Calculated properties

When a neutral In vacancy (site 1 of 5) in In5N2As2Sb in Cm (30-atom cell) is calculated with GGA-PBEsol (remark: doubtful: the result may have an error that comes from the set-up or the analysis), the average outward breathing displacement of the defect's nearest neighbours is 0.459 Å. When the point defect V_As⁰ in orthorhombic Ga₄NPAs₂ in Amm2 (supercell of 32 atoms) is calculated with r²SCAN, the average outward breathing displacement of the defect's nearest neighbours is -0.257 Å and the largest host-atom relaxation distance is 0.658 Å. When the point defect V_Ru⁰ in tetragonal Mg₃Ru in I4/mmm (supercell of 32 atoms) is calculated with r²SCAN, the average outward breathing displacement of the defect's nearest neighbours is 0.066 Å and the largest host-atom relaxation distance is 0.102 Å. We ran r²SCAN on the point defect V_Mg⁰ (site 1 of 3) in rhombohedral Mg₅Ni₃O₈ in R3̄m (supercell of 32 atoms) and found that its average outward breathing displacement of the defect's nearest neighbours is 0.083 Å and its largest host-atom relaxation distance is 0.163 Å.